Computed values

| Crystal | Symmetry | Functional | Result |
|---|---|---|---|
| L12 Pd3Cu | - | DFT-PBE | volume 15 Å^3/atom |
| CoTa2O6 | P42/mnm | r2SCAN+U | bulk modulus B_0 207 GPa |
| Ti4Fe3Re | Im-3m | DFT-PBEsol | bulk modulus B_0 216 GPa |
| hexagonal molybdenum dinitride | P-6m2 | DFT-r2SCAN | net magnetic moment μ 0.0 Bohr magnetons per atom |